crystal & space group & method & remark & mixing energy relative to ZnSb$_{2}$Se and ZnSb$_{2}$S in the R3m structure [meV atom⁻¹] \\
\hline
Zn3Sb6SeS2 & Cm & vdW-DF3-opt2 & doubtful: it includes the strain energy of another functional's geometry & -1.089 \\